{"formula": "non-crystalline Se-As-Sb-Ge (24 at.% As, 21 at.% Sb and 9 at.% Ge, balance Se)", "xc": "r2SCAN with HSE06's shift", "remark": "a learned potential made the glass", "refractive index (1550 nm)": 3.307}
{"formula": "Gd₃GaO₆", "sg": "Cmc2₁, no. 36", "xc": "r2SCAN", "main component Vzz of the EFG tensor at Ga [×10²¹ V/m²]": -4.36, "ηQ(Ga)": 0.39, "unsigned quadrupole coupling constant (QCC) of Ga [MHz]": 18.0, "highest NQR transition frequency for Ga [MHz]": 9.23}
{"formula": "CsAg₂CeF₈", "sg": "I422, no. 97", "xc": "HSE06", "computed bandgap Eg for a single spin orientation [eV]": 3.02}
{"formula": "Ba₁₂Au₅In", "sg": "Immm, no. 71", "xc": "r2SCAN", "computed VBM–CBM gap [eV]": 0.00}
{"formula": "Sc₂Bi", "sg": "P4/nmm, no. 129", "xc": "r2SCAN", "heat of formation [eV per atom]": -0.66}
{"formula": "amorphous In95Hf5 oxide", "xc": "r2SCAN with HSE06's shift", "remark": "a learned potential made the glass", "refractive index (633 nm)": 2.143}
{"formula": "Ba2La2NiTe2O12", "sg": "R-3", "xc": "HSE06", "optical permittivity ε_opt": 3.96, "index of refraction (n)": 1.99, "birefringence magnitude": 0.076, "below-bandgap Fresnel reflectance": 0.110, "electronic contribution to the polarizability [Å³ per formula unit]": 30.8}
{"formula": "MgS2O7", "sg": "P-1", "case": "O vacancy, site 2i at 0.22 0.52 0.86", "xc": "DD-RSH-CAM", "remark": "From another starting structure this defect rearranged the whole cell, so a lower form exists, its energies are upper limits, and its levels may be wrong", "(-1/-2) double acceptor level above the valence band [eV]": 8.17, "(-1/-2) double acceptor level below the conduction band [eV]": 3.27}
{"formula": "RhSn", "sg": "P213", "xc": "r2SCAN", "remark": "without LO-TO splitting", "highest optical phonon frequency at Γ [1/cm]": 209}
{"formula": "Tl5AcSe4", "sg": "C2/m", "xc": "r2SCAN+rVV10", "average Bader charge of Tl [e]": 0.47, "average Bader charge of Ac [e]": 1.98, "average Bader charge of Se [e]": -1.08}
{"formula": "Co7Pt2B", "sg": "Cmcm", "xc": "r2SCAN", "ρ [g/cc]": 11.85, "E_coh per atom [eV per atom]": 5.11, "total DOS at the Fermi energy [per eV per atom]": 0.61}
{"formula": "In2Se3", "sg": "P63mc", "xc": "HSE06", "HSE06 band gap of the free-standing monolayer [eV]": 1.05}
{"formula": "TlCoF₅", "sg": "C2/c, no. 15", "xc": "r2SCAN, harmonic", "lowest Γ-point optical phonon frequency (r2SCAN, negative if imaginary) [1/cm]": -14, "r2SCAN maximum zone-center phonon frequency without the nonanalytic correction [1/cm]": 507, "lowest cell-doubling phonon frequency (r2SCAN, negative if imaginary) [1/cm]": -20, "softest unstable phonon frequency calculated with the r2SCAN functional (negative, or 0 if there is none) [1/cm]": -20, "maximum phonon energy ħω_max (r²SCAN) [1/cm]": 507}
{"formula": "TiNbO₃N", "sg": "P2₁, no. 4", "xc": "r2SCAN", "magnetization M [Bohr magnetons per atom]": 0.00}
{"formula": "CaSn₃S₄", "sg": "Pm, no. 6", "xc": "r2SCAN and r2SCAN+rVV10", "static k value": 42.6}
{"formula": "LaYMgAl", "sg": "Imm2", "xc": "PBEsol", "volume per atom [Å³ per atom]": 26.0}
{"formula": "EuMg₂Sb₂", "sg": "P3̄m1, no. 164", "xc": "revPBE+D3", "heat of formation [eV per atom]": -0.73}
{"formula": "YRh₂(110) deposited on VB(010)", "xc": "r2SCAN+rVV10", "interface separation energy [J/m²]": 4.67, "minimum distance across the interface d_min [angstrom]": 2.23, "work function of YRh₂ minus that of VB [eV]": 0.205}
{"formula": "VRuF6", "sg": "R-3", "xc": "r2SCAN", "remark": "without LO-TO splitting", "highest optical phonon frequency at Γ [1/cm]": 543}
{"formula": "Mg₀.₃₇₅Zn₀.₆₂₅SiP₂", "sg": "I4̄2d, no. 122", "case": "random solid solution", "xc": "r2SCAN", "average Mg–P nearest-neighbor distance [angstrom]": 2.50, "average Zn–P nearest-neighbor distance [angstrom]": 2.39}
{"formula": "NiAg₂In", "sg": "I4/mmm, no. 139", "xc": "HSE06", "remark": "doubtful", "average Fermi velocity [10⁵ m/s]": 11.07}
{"formula": "La₃Cu₃Al₈", "sg": "Immm, no. 71", "xc": "r2SCAN", "bulk modulus B [GPa]": 77}
{"formula": "GdYO2Te", "sg": "I4mm", "xc": "r2SCAN", "largest spin magnetic moment in an atom-centered sphere [μB]": 6.85}
{"formula": "Sc₂Hf₃NbN₆", "sg": "C2/m, no. 12", "xc": "r2SCAN", "Sc 3d PDOS at EF (states/eV/Sc atom)": 0.19, "Hf 5d PDOS at EF (states/eV/Hf atom)": 0.18, "Nb 4d PDOS at EF (states/eV/Nb atom)": 1.35, "N 2p PDOS at EF (states/eV/N atom)": 0.088}
{"formula": "IrCu₃", "sg": "C2/m, no. 12", "case": "+1% (001) biaxial strain", "xc": "r2SCAN", "DOS near EF (about ±0.2 eV) [states/eV per atom]": 0.642, "average Fermi velocity [10⁵ m/s]": 3.920, "E_strained − E_unstrained [meV atom⁻¹]": 1.309, "mean in-plane stress σ∥ (positive = tensile) [GPa]": 1.864}
{"formula": "BiInS₃", "sg": "Cmc2₁, no. 36", "case": "(010)-oriented surface", "xc": "the study of adsorption in HSE06 (starting from r2SCAN+rVV10's structures)", "HSE06 adsorption energy of H [eV]": 1.12}
{"formula": "Ba₂MgGa", "sg": "Cmcm, no. 63", "xc": "r2SCAN", "magnetization M [Bohr magnetons per atom]": 0.12}
{"formula": "Ba₃Fe₂ScO₈", "sg": "P2/c, no. 13", "xc": "HSE06", "computed VBM–CBM gap [eV]": 0.14}
{"formula": "Hf3Al2B4", "sg": "R32", "case": "-0.8% uniaxial strain along [1-100]", "xc": "PBEsol", "computed VBM–CBM gap [eV]": 0.00}
{"formula": "Li8PbO6", "sg": "R-3", "xc": "r2SCAN", "elastic modulus c15 [GPa]": -24.2}
{"formula": "non-crystalline Si₂₀.₉B₁₉.₃O₃₇.₇N₂₂.₁", "xc": "r2SCAN+rVV10", "remark": "a learned potential made the glass", "mass density [g/cc]": 2.161, "Young's modulus of elasticity [GPa]": 76.760, "avg. CN of cations": 3.456, "mean bond length [angstrom]": 1.564, "ΔEf [eV per atom]": -2.001}
{"formula": "C₆H₂Cl₂O₄", "sg": "P2₁/c, no. 14", "case": "pressure: 1.5 GPa", "xc": "r2SCAN", "harmonic average of the effective mass of holes over crystal directions [m_e]": 2.512}